When SrCaF2Br2 in P-1 is calculated with GGA-PBEsol, the lowest zone-centre optic mode frequency (negative when imaginary) is 58.93 cm^-1, the one-third of the trace of the high-frequency dielectric tensor is 2.793 and the n∞ (orientational average) is 1.671. When bismuth selenide in P21/m is calculated with HSE06 hybrid DFT, the lowest zone-centre optic mode frequency (negative when imaginary) is 37.45 cm^-1. We ran GAM on Mo3Al5 in Cmmm and found that its lowest zone-centre optic mode frequency (negative when imaginary) is 160.0 cm^-1. When Pd6In3Mg2Ga in Cmmm is calculated with r2SCAN meta-GGA, the lowest zone-centre optic mode frequency (negative when imaginary) is 58.47 cm^-1. When Hf2ZrTa3Fe6 in Cmmm is calculated with PET-OMat-S (machine-learned potential), the lowest zone-centre optic mode frequency (negative when imaginary) is 83.81 cm^-1. We ran optB88-vdW on HfSe2 in R-3m and found that its lowest zone-centre optic mode frequency (negative when imaginary) is 89.58 cm^-1. When C6H12Bi2O8 in P-1 is calculated with rVV10, the lowest zone-centre optic mode frequency (negative when imaginary) is 29.11 cm^-1. We ran MACE-MPA-0 (machine-learned potential) on Li2LaRuO6 in Fm-3m and found that its lowest zone-centre optic mode frequency (negative when imaginary) is -278.2 cm^-1. We ran HSE06 hybrid DFT on TiIn3 in I4/mmm and found that its lowest zone-centre optic mode frequency (negative when imaginary) is 79.20 cm^-1. When InGa2Al3As6 in P3m1 (under biaxial strain of +4.5% in the (0001) plane, other dimensions fixed) is calculated with GGA-PBEsol, the lowest zone-centre optic mode frequency (negative when imaginary) is 34.51 cm^-1. When L12 CrNi3 (under uniaxial strain of +1% in the [001] direction) is calculated with MEAM (force field), the lowest zone-centre optic mode frequency (negative when imaginary) is 187.6 cm^-1. We ran PET-OMat-S (machine-learned potential) on KRhS2 in P-3m1 and found that its lowest zone-centre optic mode frequency (negative when imaginary) is 97.49 cm^-1, its average κL at 300 K is 12.95 W/(m K), its lattice thermal conductivity perpendicular to the c axis at 300 K is 17.38 W/(m K), its lattice thermal conductivity parallel to c (300 K) is 4.097 W/(m K) and its average lattice thermal conductivity of the isotopically pure crystal at 300 K is 13.17 W/(m K). When CaHgO2 in P63/mmc is calculated with HSE06 hybrid DFT, the lowest zone-centre optic mode frequency (negative when imaginary) is 29.33 cm^-1. We ran PET-OMAD-S (machine-learned potential) on LiRhSe2 in P-3m1 and found that its lowest zone-centre optic mode frequency (negative when imaginary) is 177.9 cm^-1. When ZrNbMo2Ge2 in P4mm is calculated with HSEsol, the lowest zone-centre optic mode frequency (negative when imaginary) is 112.8 cm^-1. We ran r2SCAN meta-GGA on Cd3Hg2S4Se in R3m and found that its lowest zone-centre optic mode frequency (negative when imaginary) is 19.82 cm^-1. We ran GGA-PBEsol on HfRuRhGa in F-43m and found that its lowest zone-centre optic mode frequency (negative when imaginary) is 173.5 cm^-1. When Cd3HgS2Se2 in R3m (under biaxial strain of +3% in the (10-10) plane, other dimensions fixed) is calculated with PET-MAD-S 1.6 (machine-learned potential), the lowest zone-centre optic mode frequency (negative when imaginary) is 23.77 cm^-1. When NbPtCu4 in F-43m is calculated with HSE06 hybrid DFT, the lowest zone-centre optic mode frequency (negative when imaginary) is 92.58 cm^-1. When LuAP in Imma is calculated with PET-OMAD-S (machine-learned potential), the lowest zone-centre optic mode frequency (negative when imaginary) is 96.97 cm^-1. When ZnLa2VO6 in R-3 is calculated with r2SCAN meta-GGA, the lowest zone-centre optic mode frequency (negative when imaginary) is 35.50 cm^-1. We ran PET-OMat-S+D3(BJ) (machine-learned potential) on RbKSb2S4 in C2 (+1.6% biaxial strain parallel to (001)) and found that its lowest zone-centre optic mode frequency (negative when imaginary) is 43.43 cm^-1. We ran GGA-PBEsol on Cd3ZnSe3Te in Cm (under uniaxial strain of -1.5% in the [100] direction) and found that its lowest zone-centre optic mode frequency (negative when imaginary) is 27.86 cm^-1. We ran r²SCAN+D3(BJ) on XeF2 in I4/mmm and found that its lowest zone-centre optic mode frequency (negative when imaginary) is 116.6 cm^-1. We ran r2SCAN meta-GGA on Co2AuCu in P4/mmm and found that its lowest zone-centre optic mode frequency (negative when imaginary) is 115.8 cm^-1. We ran PET-OMat-S (machine-learned potential) on Zn5S3Te2 in Imm2 and found that its lowest zone-centre optic mode frequency (negative when imaginary) is 46.64 cm^-1, its average κL at 300 K is 7.862 W/(m K) and its average lattice thermal conductivity of the isotopically pure crystal at 300 K is 8.145 W/(m K). We ran GGA-PBEsol on Cd3Hg3S2Te4 in P3m1 and found that its lowest zone-centre optic mode frequency (negative when imaginary) is 17.88 cm^-1. We ran DFT-LDA on MgLaAgP2 in P3m1 and found that its lowest zone-centre optic mode frequency (negative when imaginary) is 95.89 cm^-1. When YCo2Ge2 in I4/mmm (-1.5% biaxial strain parallel to (001)) is calculated with GGA-PBEsol, the lowest zone-centre optic mode frequency (negative when imaginary) is 148.5 cm^-1. We ran r2SCAN meta-GGA on PbCd2SSe2 in P3m1 and found that its lowest zone-centre optic mode frequency (negative when imaginary) is 49.28 cm^-1. When In3AuAs4 in I-42m is calculated with PET-OMAD-S (machine-learned potential), the lowest zone-centre optic mode frequency (negative when imaginary) is 32.06 cm^-1. When Ru2CoAl3 in P4/mmm is calculated with HSE12, the lowest zone-centre optic mode frequency (negative when imaginary) is 132.9 cm^-1.